Calculated properties

Within DFT (LDA), interstitial Mg in Ta4N5 (I4/m) is found to have an E_bind (single Mg interstitial) of 0.64 eV, a voltage on addition of one Mg atom of 0.32 V, a ΔV on adding one Mg atom of 3.7 Å^3 and a difference in total cell magnetic moment (with minus without one interstitial Mg atom) of 0.00 Bohr magnetons.